Calculated properties

Au$_{4}$In$_{7}$Sb (space group P$\bar{4}$3m) / MS-PBEl (remark: doubtful) / density of states within about 0.4 eV of the Fermi energy: 0.294 states/eV per atom
BaIrNiAs$_{2}$ (space group I$\bar{4}$m2), neutral barium vacancy (V$_{\mathrm{Ba}}$), 25-atom simulation cell / r²SCAN+rVV10 / density of states within about 0.4 eV of the Fermi energy: 0.737 states/eV per atom
Hf$_{7}$TiC$_{6}$N$_{2}$ (space group Cm), neutral nitrogen vacancy (V$_{\mathrm{N}}$) (site 1 of 2), 32-atom simulation cell / GGA-PBEsol / density of states within about 0.4 eV of the Fermi energy: 0.185 states/eV per atom
La$_{2}$AgCu$_{4}$Ge$_{3}$ (space group P$\bar{4}$m2), neutral germanium vacancy (V$_{\mathrm{Ge}}$) (5-fold site), 30-atom simulation cell / r²SCAN / density of states within about 0.4 eV of the Fermi energy: 0.394 states/eV per atom
Sr$_{3}$Hf$_{3}$Sb$_{2}$P$_{4}$ (space group P$\bar{1}$), at the lattice parameters of Ba$_{3}$Hf$_{3}$Sb$_{2}$P$_{4}$ / HSE / density of states within about 0.4 eV of the Fermi energy: 0.104 states/eV per atom
Fe3Co8Ga5 (space group R-3m) / r²SCAN+rVV10 / density of states within about 0.4 eV of the Fermi energy: 0.482 states/eV per atom / spin polarization P close to the Fermi level: -14.41 % / largest atomic spin magnetic moment: 2.996 Bohr magnetons
ZnCdS2 (space group P4/mmm), 1 + 1 superlattice / LDA / density of states within about 0.4 eV of the Fermi energy: 0.251 states/eV per atom
PtAu$_{2}$ (space group I4/mmm), substitutional iron impurity at the platinum site (Fe$_{\mathrm{Pt}}$), 1 in every 9 substituted / mTASK (remark: doubtful) / density of states within about 0.4 eV of the Fermi energy: 0.425 states/eV per atom / cell spin magnetic moment: 4.141 Bohr magnetons